DFT results

We ran r2SCAN+rVV10 on Sn<sub>3</sub>GeBr<sub>8</sub> (R-3m) and found that its EFG tensor eigenvalue V<sub>zz</sub> for Sn is 2.29 ×10²¹ V/m², its quadrupole asymmetry parameter for tin is 0.10, its EFG tensor eigenvalue V<sub>zz</sub> for Ge is 0.56 ×10²¹ V/m², its quadrupole asymmetry parameter for germanium is 0.00, its abs(C<sub>Q</sub>) for Ge is 2.65 MHz and its max. NQR freq. (Ge) is 0.441 MHz.

When Mo<sub>4</sub>Fe<sub>3</sub> (P6/mmm) is calculated with DFT-r2SCAN, the bare conduction-electron plasma energy E<sub>p</sub> is 3.38 eV, the first (lowest) plasmon energy is 10.22 eV, the −Re(ε)/Im(ε) at a wavelength of 633 nm is 0.24, the solar energy absorption of an opaque layer is 31 %, the luminous transmittance T<sub>lum</sub> for a 10 nm thin film is 13 % and the hyperbolic window width is 0.00 eV.

We ran DFT-r2SCAN on ZrTiAl (Cmcm) and found that its max. atomic-sphere spin moment m<sub>s</sub> is 0.47 μB.

When In6Ga8Sn (R-3) is calculated with DFT-r2SCAN, the 4p-projected electron count per Ga site in the occupied bands is 2.0, the E<sub>F</sub>-referenced center of mass of the occupied Ga 4p partial DOS is -3.33 eV, the 5s-projected electron count per Sn site in the occupied bands is 1.5, the E<sub>F</sub>-referenced center of mass of the occupied Sn 5s partial DOS is -6.83 eV, the 5p-projected electron count per Sn site in the occupied bands is 2.4 and the E<sub>F</sub>-referenced center of mass of the occupied Sn 5p partial DOS is -2.70 eV.

When Ba<sub>3</sub>Mo<sub>2</sub>O<sub>2</sub>(PO<sub>4</sub>)<sub>4</sub> (P-1) is calculated with r2SCAN+U and HSE06, the highest polar LO phonon frequency is 1173 cm-1.

When anti-Ruddlesden–Popper Ba<sub>4</sub>As<sub>2</sub>O (I4/mmm) is calculated with r2SCAN+rVV10, the average volume per atom is 32 Å3/atom.

When LiCoFeO4 (Imma) is calculated with r2SCAN+U, the energy above the convex hull is 56 meV atom⁻¹ and the ρ is 4.81 g/cm^3.

When Ca<sub>2</sub>SbF (Pmmn) is calculated with DFT-PBEsol (remark: doubtful: two programs disagree under PBEsol), the ε<sub>∞</sub> (isotropic average) is 8.017 and the orientationally averaged refractive index in the long-wavelength limit is 2.831.

We ran DFT-r2SCAN on Ta<sub>2</sub>VW<sub>3</sub> (P4/mmm) and found that its bulk modulus B<sub>0</sub> is 256 GPa.

We ran DFT-r2SCAN on Rb<sub>2</sub>YPuO<sub>6</sub> (Fm-3m) and found that its frequency of the highest phonon mode is 752 cm-1, its mean phonon frequency is 266 cm-1, its equivalent Debye temperature for the first phonon frequency moment is 510 K, its maximum phonon gap width Δω<sub>max</sub> is 88 cm-1, its ZPE is 49.4 meV atom⁻¹ and its specific heat at constant volume at 298 K is 0.353 kJ/(kg K).

We ran DFT-r2SCAN on Pd4Pt2Au3 (C2/m) and found that its color coordinate L* is 85, its a* coordinate in CIELAB color space is 1, its colour coordinate b* is 5 and its C* value in CIELAB color space is 5.

When the (11-20) surface of Ni2Cu4Al (R3m) (3.8 Å film) is calculated with DFT-PBEsol, the net magnetization is 0.1 μB/atom.

When CoSb3(PO4)6 (P1) is calculated with r2SCAN+U, the 3d-projected electron count per Co site in the occupied bands is 6.7, the occupied Co 3d band center relative to the valence band maximum is -4.51 eV, the 5s-projected electron count per Sb site in the occupied bands is 0.6, the occupied Sb 5s band center relative to the valence band maximum is -10.45 eV, the 5p-projected electron count per Sb site in the occupied bands is 1.1 and the occupied Sb 5p band center relative to the valence band maximum is -7.06 eV.

We ran DFT-r2SCAN on La<sub>2</sub>Ni<sub>5</sub>Ga<sub>3</sub> (Ibam) and found that its interband imaginary permittivity ε″ at 3 eV is 11 and its interband imaginary permittivity ε″ at 5 eV is 5.8.

When HgF (I4/mmm) (external pressure of 1.5 GPa) is calculated with HSE06+D3, the frequency of the lowest Γ-point optical mode (negative values denote imaginary frequencies) is 39.67 cm-1.

When Ba<sub>7</sub>SrRu<sub>16</sub>O<sub>48</sub> (P-31m) is calculated with DFT-r2SCAN, the maximum local moment m<sub>max</sub> is 1.38 μB and the μ_0M_s is 0.00 T.